At the WC level, Sr2AuSb (I4/mmm) shows a cell volume (Z = 2) of 235.0 Å³. At the DFT (r2SCAN) level, hexagonal HfCuGa (P$\bar{6}$2m, #189) shows a unit cell volume (Z = 3) of 142.0 Å³ and a volume per atom of 15.77 Å³. At the rVV10 level, triclinic AuSeH (P$\bar{1}$, #2) shows a unit cell volume (6 atoms) of 128.2 Å³. At the DFT (r2SCAN) level, monoclinic Fe$_{4}$Co$_{4}$SiGe$_{3}$ (Pm, #6) (remark: doubtful) shows a cell volume V of 141.4 Å³ and a number of formula units Z of 1. According to DFT (r2SCAN), trigonal MgSnCl$_{6}$ (P312, #149) has a unit cell volume of 185.8 Å³ and a number of formula units Z of 1. At the r²SCAN+rVV10 level, tetragonal Pb$_{5}$Au$_{2}$O$_{8}$ (I4/mmm, #139) shows a unit cell volume of 468.0 Å³, a number of formula units Z of 2 and a volume per atom of 15.60 Å³. According to r²SCAN+rVV10, tetragonal Zn$_{2}$GeSiP$_{4}$ (I$\bar{4}$, #82) has a volume of the unit cell of 307.7 Å³ and a number of formula units Z of 2. According to CHGNet 0.3.0 (machine-learned potential), SrGaSiH (P3m1) has a volume of the conventional unit cell of 77.55 Å³ and a number of formula units Z of 1. At the SevenNet-l3i5 (machine-learned potential) level, trigonal SiC$_{3}$O$_{8}$ (P3m1, #156) (remark: doubtful: it relaxed to a cell whose proportions differ from the given one's by over 8%) shows a unit cell volume (Z = 1) of 205.8 Å³ and a volume per atom of 17.15 Å³. At the DFT-LDA level, AgCuTlInSe4 (I-4) shows a unit-cell volume (16 atoms) of 410.2 Å³. At the HSE06+D3 level, orthorhombic carbon ditelluride (Pnma, #62) shows a unit-cell volume of 458.5 Å³ and a number of atoms in the cell of 12. At the LAK level, rock-salt indium mononitride (Fm$\bar{3}$m, #225) shows a unit cell volume (Z = 4) of 104.1 Å³. According to DFT (r2SCAN), orthorhombic TaIr$_{2}$WO$_{8}$ (Cmm2, #35) has a conventional cell volume (24 atoms) of 272.2 Å³. At the SevenNet-0 (machine-learned potential) level, trigonal La$_{3}$Sb$_{2}$Te (P$\bar{3}$m1, #164) shows a unit-cell volume (Z = 1) of 209.4 Å³. At the DFT (r2SCAN) level, hexagonal Pd$_{2}$Be$_{17}$ (P$\bar{6}$m2, #187) shows a cell volume V (Z = 1) of 165.9 Å³ and a volume per atom of 8.730 Å³. At the AM05 level, rhombohedral BaPtCuZn (R3m, #160) shows a cell volume (hexagonal axes) of 265.8 Å³, a number of atoms in the cell of 12 and a volume per atom of 22.15 Å³. According to DFT (r2SCAN), cubic Hf$_{2}$TcOs (Fm$\bar{3}$m, #225) has a unit-cell volume of 272.2 Å³, a number of formula units Z of 4 and a volume per atom of 17.01 Å³. According to DFT (PBE), tetragonal Ca$_{2}$ZrTiO$_{6}$ (P4/mmm, #123) has a volume of the conventional unit cell (10 atoms) of 130.3 Å³. According to r²SCAN+U, corundum-type gallium sesquioxide has a conventional cell volume (hexagonal axes, 30 atoms) of 289.2 Å³. At the DFT (r2SCAN) level, orthorhombic ZrTaCo (Fmmm, #69) shows a conventional cell volume (24 atoms) of 397.1 Å³. According to PET-OMat-S (machine-learned potential), cubic lead disulfide (Pa$\bar{3}$, #205) has a unit cell volume of 339.7 Å³, a number of atoms in the cell of 12 and a volume per atom of 28.31 Å³. At the r²SCAN+rVV10 level, Ag2ZrCl6 (P42/mnm) shows a unit cell volume (18 atoms) of 451.3 Å³. At the DFT (r2SCAN) level, monoclinic SrZn$_{2}$YTe$_{4}$ (P2/m, #10) shows a unit-cell volume of 238.3 Å³ and a number of atoms in the cell of 8. According to r²SCAN+rVV10, pyrite-type SiN$_{2}$ has a unit cell volume of 87.24 Å³ and a number of atoms in the cell of 12. According to DFT (r2SCAN), tetragonal K$_{2}$NbOF$_{5}$ (I4, #79) has a unit cell volume of 313.7 Å³ and a number of formula units Z of 2. According to DFT (r2SCAN), LaRu2Al2B (P4/mmm) has a cell volume (Z = 1) of 100.7 Å³. According to DFT (PBEsol), tetragonal YSc$_{4}$N$_{4}$ (I4/m, #87) has a cell volume V of 238.0 Å³ and a number of atoms in the cell of 18. According to DFT (PBEsol), rhombohedral palladium (R$\bar{3}$m, #166) has a unit cell volume (hexagonal axes, 9 atoms) of 131.1 Å³ and a volume per atom of 14.57 Å³. At the DFT (PBEsol) level, monoclinic MgZn$_{2}$Al$_{3}$ (P2/m, #10) shows a unit cell volume (Z = 1) of 98.18 Å³ and a volume per atom of 16.36 Å³. At the MACE-MPA-0 (machine-learned potential) level, tetragonal Sr$_{2}$RuBiO$_{6}$ (P4/mmm, #123) shows a unit cell volume of 148.2 Å³, a number of atoms in the cell of 10 and a volume per atom of 14.82 Å³. According to r²SCAN+U, orthorhombic triiron tetraoxide (Imma, #74) has a cell volume of 300.7 Å³ and a number of atoms in the cell of 28. According to HISS, orthorhombic W$_{2}$RuPt (Cmmm, #65) has a unit cell volume (8 atoms) of 117.3 Å³.